Formula  Symmetry  Method  Net magnetic moment [μB per formula unit]
orthorhombic ScAlN$_{2}$  Pmc2$_{1}$  r2SCAN+rVV10  0.00